Computed values

defect chalcopyrite cadmium gallium sulfide / phonons at Γ and the response to a field (r²SCAN) / static permittivity entered in the AMSET transport calculation 8.7 / effective polar phonon energy 34 meV